GW (G₀W₀@HSE06) run on Cu2HgSnTe3S (Cm) finished: quasi-particle pole strength at the valence band top = 0.73, quasiparticle renormalization factor Z at the CBM = 0.75
GW (G₀W₀@r2SCAN) run on BaLaAlO4 (P212121) finished: quasi-particle pole strength at the valence band top = 0.77, quasiparticle renormalization factor Z at the CBM = 0.83
GW (G₀W₀@r2SCAN) run on MnAlSi (I4mm) finished: quasi-particle pole strength at the valence band top = 0.69, quasiparticle renormalization factor Z at the CBM = 0.71
GW (G₀W₀@r2SCAN) run on AgZnInTe3 (Cm) finished: quasi-particle pole strength at the valence band top = 0.75, quasiparticle renormalization factor Z at the CBM = 0.78